Simulation summary

LuOI (P4/nmm)
functional: HSE
computed direct gap Eg^dir: 4.57 eV

MgZn2S3 (I-4m2)
functional: GGA-PBEsol
formation energy from the elements: -1.00 eV/atom

InTa2S4 (Pmm2)
functional: r²SCAN
formation energy from the elements: -1.09 eV/atom

MnCl2 (Pnnm)
functional: r2SCAN+U
crystallographic density Dx: 3.06 g/cm³
decomposition energy ΔEd (compound minus competing phases): 14 meV atom⁻¹
observed: MnCl2 (C19, R-3m): density = 2.977 g/cm³